crystal, symmetry, system, method, remark, result, lab value
Ca2Ni12P7, P-6, -, DFT (r2SCAN), -, resistivity at 300 K 95 μΩ cm, -
orthorhombic PbZrO₃ (lead zirconate), "Amm2, orthorhombic", -, DFT (r2SCAN), -, gap slope with pressure -2.8 meV/GPa; theoretical gap slope with log volume 0.37 eV; theoretical least direct gap slope with log volume 1.16 eV; hydrostatic bulk modulus 132 GPa, "PbZrO3 (orthorhombic (I), Pbam): bulk modulus = 154 GPa (K0' fixed at 4, Birch-Murnaghan fit, X-ray diffraction)"
rhombohedral Ca₂BiI, "R3̄m, rhombohedral", P2/m atomic arrangement with 50% mixed pairs, DFT (r2SCAN), -, lattice constant a 4.671 Å; lattice constant c 22.94 Å; density 4.793 g/cm³; mean distance to the nearest neighbour 3.225 Å, -
monoclinic Ag₄P₂S₇, "C2/c, monoclinic", "lithium substituting for silver, 8f site, fractional coordinates 0.24, 0.21, 0.66", r2SCAN with HSE06 band edges, -, transition level above valence band (0/-2) 2.19 eV; transition level below conduction band (0/-2) 0.71 eV, -
tetragonal Ti₂Ag₃, "I4/mmm, tetragonal", -, DFT-PBEsol, without LO-TO splitting, highest zone-center phonon frequency 214 cm⁻¹, -
monoclinic KMnSnCl₅, "C2/c, monoclinic", -, hybrid DFT (HSE06), -, theoretical band gap 3.9 eV, -
monoclinic Cs₄Ta₂Ni₃Zn₂As₇, "Pm, monoclinic", -, r2SCAN+rVV10, -, volume 26 Å³ per atom, -
Ni12Ga3Al, P4/mmm, -, DFT (r2SCAN), -, resistivity times mean free path along worst axis 15.0 ×10⁻¹⁶ Ω m²; spin polarisation of current 5 %, -
orthorhombic SeO₂ (selenium dioxide), "P2₁2₁2₁, orthorhombic", -, r2SCAN+rVV10, -, hole mass (along c) 2.8 m_e; hole mass (along a) 9.9 m_e; hole mass (along b) 13 m_e, -
CaLaAl3O7, Cmm2, -, DFT (r2SCAN), -, shear modulus 58.8 GPa; Young's modulus 152 GPa; Poisson ratio 0.29; density 3.94 g/cm³; hydrostatic bulk modulus 119 GPa; universal anisotropy index 0.26, -
cubic BaSiH₆, "Fm3̄m, cubic", -, DFT-PBEsol, -, bulk modulus 26 GPa, -
beta-PrZnPO, R-3m, -, DFT (r2SCAN), -, highest phonon frequency 525 cm-1; highest longitudinal phonon frequency at gamma 525 cm-1; mean phonon frequency 231 cm-1; Debye temperature of the mean phonon frequency 442 K; widest phonon gap 19 cm-1; zero point energy 42.9 meV/atom, -
Sr4In3, R-3, -, DFT (r2SCAN), -, states at the Fermi level per eV per atom of its element (Sr 4d) 0.41; states at the Fermi level per eV per atom of its element (In 5s) 0.034; states at the Fermi level per eV per atom of its element (In 5p) 0.73, -
orthorhombic La₂HfVN₅, "Cmc2₁, orthorhombic", "(100) surface plane, top layer La₂HfVN₅, then La₂HfVN₅", DFT (r2SCAN), -, tensile surface stress averaged over directions 0.1 N/m, -
SrGd2Co2O7, P21, -, r2SCAN+U, -, elastic constant (C44) 80.6 GPa; elastic constant (C55) 79.6 GPa; elastic constant (C66) 67.6 GPa; elastic constant (C15) -1.0 GPa; elastic constant (C25) 2.1 GPa; elastic constant (C35) -0.6 GPa, -
TiRu6Al5, Cmmm, -, optPBE-vdW, -, volume 14 Å³ per atom, -
orthorhombic Ba₃Zn₂Ge₃, "Cmcm, orthorhombic", -, DFT (r2SCAN), -, states at the Fermi level 0.022 per eV per atom, -
tetragonal AcFePH, "P4/nmm, tetragonal", -, DFT (r2SCAN), -, interband ε2 (3 eV) 9.3; interband ε2 (5 eV) 7.3, -
TiAl(101) on HfO2(001) (tetragonal zirconia structure), -, -, r2SCAN+rVV10, this method failed a lab check: a work of adhesion's change between two substrates, work of separation 1.87 J/m²; work of adhesion (at most twice the metal's surface energy) 1.87 J/m²; contact angle 94.9 degrees, -
Mg4VO5, I4/m, "(110) surface, ending in half a plane of VO over MgO", r2SCAN+U, -, outer atoms move out from slab middle (V) 0.01 Å; outer atoms move out from slab middle (O) -0.02 Å, -
triclinic C₁₂H₁₀ClNO₂Ru, "P1̄, triclinic", -, r2SCAN+rVV10, -, electron mass (at 15° from [10−1]) 4.0 m_e; electron mass (at 15° from [1−11]) 5.3 m_e; electron mass (at 13° from [110]) 9.6 m_e, -
trigonal LaYAu₂Ga₂, "P3̄m1, trigonal", -, DFT (r2SCAN), -, volume 22 Å³ per atom, -
full-Heusler LiPd₂Ge, -, -, DFT (r2SCAN), -, states at the Fermi level per eV per atom of its element (Pd 4d) 0.35; states at the Fermi level per eV per atom of its element (Ge 4s) 0.077; states at the Fermi level per eV per atom of its element (Ge 4p) 0.59, -
Fe6Co2NiSi3, Imm2, -, SOGGA11, -, volume 12 Å³ per atom, -